{"compound": "CsKSiH6", "space_group": "F-43m", "system": "(110) surface, 8.6 Å film", "method": "DFT (r2SCAN)", "calculated energy gap [eV]": 2.67}